Calculated properties

Compound  Space group  Functional  Remark  Result
Pd4Te3Br4  #2  r2SCAN+rVV10  -  unit-cell volume 591.6 Å³; number of formula units Z 2
SnMnNa2Te4  #81  HSE06  doubtful: it relaxed to a cell whose proportions differ from the given one's by over 8%  cell volume (8 atoms) 300.1 Å³; volume per atom 37.51 Å³